Within r²SCAN+U, SrV3O7 (#62) is found to have a m_h* (∥ c) of 3.8 m₀ and a m_h* (∥ b) of 44 m₀.

Within DFT (r2SCAN), ZnGeF4 (#2) is found to have a theoretical min. direct gap of 4.69 eV.